With DFT-r2SCAN, we obtain for tetragonal Ga₂Ti₂Sc (space group P4/mbm, tetragonal) (remark: With all its spins parallel, the crystal lies 39 meV per spin above this order in r2SCAN, which is far more than in the model. So its spins don't follow the model, and none of these values can be relied on) a paramagnetic Curie temperature θp of 963 K.
Calculations on tetragonal AuCoSr₂N (space group P4/mmm, tetragonal) with DFT-r2SCAN yield a paramagnetic Curie temperature θp of -735 K.